a-N57.14Si42.86, N-site I, site-to-site average / HSE06 (remark: this method failed its lab check in oxides; a learned potential made the glass) / (2+/0) charge transition level above the VBM: 1.48 eV / (2+/0) charge transition level below the CBM: 2.73 eV
Ba3(BO3)As in P63/mmc, B-site Be / r²SCAN with HSE06 band edges / (0/-) charge transition level above the VBM: 0.05 eV / (0/-) charge transition level below the CBM: 2.25 eV
Ca2Ge7O16 in P-4b2, Ge-on-Ca antisite / r²SCAN with HSE06 band edges (remark: further charges may be stable) / (2+/+) charge transition level above the VBM: 2.14 eV / (2+/+) charge transition level below the CBM: 2.91 eV / (+/0) charge transition level above the VBM: 2.17 eV / (+/0) charge transition level below the CBM: 2.89 eV
PtP2S6 in C2, Pt vacancy / r²SCAN+rVV10 with HSE06 band edges (remark: further charges may be stable) / (0/2-) charge transition level above the VBM: 1.47 eV / (0/2-) charge transition level below the CBM: 0.44 eV / (2-/3-) charge transition level above the VBM: 1.72 eV / (2-/3-) charge transition level below the CBM: 0.19 eV
strontium yttrium oxide in Fd-3m, O-site N / r²SCAN with HSE06 band edges / (0/-) charge transition level above the VBM: 2.27 eV / (0/-) charge transition level below the CBM: 3.01 eV
CaSeO4 in I41/a, Li on Ca's site / HSE06 / (+/-) charge transition level above the VBM: 1.14 eV / (+/-) charge transition level below the CBM: 4.64 eV
Cu2CdSnSe2S2 in C2, Cd-site Dy / r²SCAN with HSE06 band edges (remark: 4f levels left out) / (+/0) charge transition level above the VBM: 0.85 eV / (+/0) charge transition level below the CBM: 0.01 eV
cubic scandium oxide, H interstitial defect complexed with the Sc vacancy / r2SCAN / (0/2-) charge transition level above the VBM: 0.66 eV / (2-/4-) charge transition level above the VBM: 4.32 eV
YBiO3 in Pnma, Bi self-interstitial / HSE06 (remark: further charges may be stable) / (5+/3+) charge transition level above the VBM: 0.33 eV / (5+/3+) charge transition level below the CBM: 3.62 eV / (3+/+) charge transition level above the VBM: 1.66 eV / (3+/+) charge transition level below the CBM: 2.28 eV
zinc pyroarsenate in C2/c, O self-interstitial / r²SCAN with HSE06 band edges (remark: further charges may be stable) / (2+/+) charge transition level above the VBM: 1.14 eV / (2+/+) charge transition level below the CBM: 3.06 eV / (-/2-) charge transition level above the VBM: 2.17 eV / (-/2-) charge transition level below the CBM: 2.02 eV
cubic boron nitride, N vacancy complexed with N-site C / PBE0 (remark: C_N–v_N can rearrange into a lower defect) / (2+/+) charge transition level above the VBM: 1.55 eV / (+/0) charge transition level above the VBM: 1.79 eV / (0/-) charge transition level above the VBM: 5.68 eV / (-/2-) charge transition level above the VBM: 5.69 eV
AsO2 in Pnma, interstitial H / r²SCAN+rVV10 with HSE06 band edges / (+/-) charge transition level above the VBM: 2.96 eV / (+/-) charge transition level below the CBM: 2.57 eV
chalcopyrite copper aluminum ditelluride, Te self-interstitial / r²SCAN+rVV10 with HSE06 band edges / (+/0) charge transition level above the VBM: 0.08 eV / (+/0) charge transition level below the CBM: 2.18 eV / (0/-) charge transition level above the VBM: 1.49 eV / (0/-) charge transition level below the CBM: 0.77 eV / (-/2-) charge transition level above the VBM: 1.86 eV / (-/2-) charge transition level below the CBM: 0.40 eV
Zn2SeS in R3m, interstitial Se / HSE06 / (+/0) charge transition level above the VBM: 0.36 eV / (+/0) charge transition level below the CBM: 2.25 eV
wurtzite gallium nitride, F interstitial defect complexed with Ga-site Li / r2SCAN (remark: Li_Ga–F_i(+1) can rearrange into a lower defect; Li_Ga–F_i(0) can rearrange into a lower defect; Li_Ga–F_i can rearrange into a lower defect) / (+/0) charge transition level above the VBM: -0.06 eV
GaAl7N8 in Cm, N vacancy, 4b (0.15, 0.25, 0.17) / DD-RSH-CAM / (0/-) charge transition level above the VBM: 5.12 eV / (0/-) charge transition level below the CBM: 0.93 eV / (-/2-) charge transition level above the VBM: 5.80 eV / (-/2-) charge transition level below the CBM: 0.25 eV
cadmium germanium nitride in Pna21, N vacancy, on the 4a site, fractional coordinates 0.11, 0.16, 0.42 / r²SCAN with HSE06 band edges (remark: further charges may be stable) / (3+/+) charge transition level above the VBM: 0.58 eV / (3+/+) charge transition level below the CBM: 1.68 eV / (+/0) charge transition level above the VBM: 2.25 eV / (+/0) charge transition level below the CBM: 0.02 eV
HgCdTe2 in P-4m2, Li on Hg's site / HSE06 / (0/-) charge transition level above the VBM: 0.02 eV / (0/-) charge transition level below the CBM: 0.70 eV
Bi2MgO4 in C2/m, Bi-site Pb / r²SCAN with HSE06 band edges / (0/-) charge transition level above the VBM: 1.09 eV / (0/-) charge transition level below the CBM: 2.14 eV
a-La40O60 (at.%), La-site Si, site-to-site average / r2SCAN (remark: the same calculation in HSE06 failed its lab check; a learned potential made the glass) / (+/0) charge transition level above the VBM: 3.24 eV / (0/-) charge transition level above the VBM: 3.44 eV / (+/-) charge transition level above the VBM: 3.34 eV
diamond (carbon), Mg-vacancy complex / HSE06 / (+/0) charge transition level above the VBM: 0.36 eV / (+/0) charge transition level below the CBM: 4.94 eV / (0/-) charge transition level above the VBM: 2.34 eV / (0/-) charge transition level below the CBM: 2.97 eV / (-/2-) charge transition level above the VBM: 3.07 eV / (-/2-) charge transition level below the CBM: 2.23 eV
matlockite-type strontium fluorochloride, Cl self-interstitial / r²SCAN with HSE06 band edges (remark: further charges may be stable) / (+/-) charge transition level above the VBM: 2.56 eV / (+/-) charge transition level below the CBM: 4.81 eV
hafnium pyroarsenate in P21/c, O-site F, Wyckoff position 4e at (0.46, 0.07, 0.36) / HSE06 / (+/-) charge transition level above the VBM: 3.33 eV / (+/-) charge transition level below the CBM: 2.92 eV
lithium cyanamide in I4/mmm, Li-site vanadium / r²SCAN with HSE06 band edges / (2+/+) charge transition level above the VBM: 1.41 eV / (2+/+) charge transition level below the CBM: 3.48 eV / (+/0) charge transition level above the VBM: 3.26 eV / (+/0) charge transition level below the CBM: 1.63 eV / (0/-) charge transition level above the VBM: 3.98 eV / (0/-) charge transition level below the CBM: 0.91 eV
MgZn3Se4 in P-43m, H interstitial defect / DD-RSH-CAM / (+/-) charge transition level above the VBM: 2.23 eV / (+/-) charge transition level below the CBM: 1.10 eV
Zn3P2S8 in P-4n2, In on Zn's site, site 4h at 0 0.5 0.02 / DD-RSH-CAM (remark: further charges may be stable) / (+/-) charge transition level above the VBM: 2.93 eV / (+/-) charge transition level below the CBM: 1.13 eV
brownmillerite Sr2In2O5, O-site N, 4b (0.25, 0.62, 0.39) / HSE06 / (0/-) charge transition level above the VBM: 0.91 eV / (0/-) charge transition level below the CBM: 1.40 eV
Y2TeSe2 in Immm, Y vacancy / r²SCAN+rVV10 with HSE06 band edges / (2-/3-) charge transition level above the VBM: 0.97 eV / (2-/3-) charge transition level below the CBM: 1.16 eV
BeZnGe2As4 in I-4, Be-site Al / r²SCAN with HSE06 band edges / (+/0) charge transition level above the VBM: 1.28 eV / (+/0) charge transition level below the CBM: 0.02 eV
calcium orthostannate in Pbam, Sn self-interstitial / r²SCAN with HSE06 band edges (remark: further charges may be stable) / (4+/3+) charge transition level above the VBM: 2.51 eV / (4+/3+) charge transition level below the CBM: 1.98 eV / (3+/2+) charge transition level above the VBM: 2.69 eV / (3+/2+) charge transition level below the CBM: 1.80 eV / (2+/+) charge transition level above the VBM: 3.22 eV / (2+/+) charge transition level below the CBM: 1.28 eV
IGZO in P2/m, In-site W complexed with a Ga-on-Zn antisite, atomically ordered alloy / HSE06 (remark: Ga_Zn–W_In(+4) may not be converged) / (4+/3+) charge transition level above the VBM: 1.91 eV / (4+/3+) charge transition level below the CBM: 1.07 eV
2H-SiC in P63mc, C vacancy / HSE06 (remark: further charges may be stable) / (2+/+) charge transition level above the VBM: 1.66 eV / (2+/+) charge transition level below the CBM: 1.50 eV / (+/0) charge transition level below the CBM: 1.42 eV / (0/2-) charge transition level above the VBM: 2.65 eV / (0/2-) charge transition level below the CBM: 0.51 eV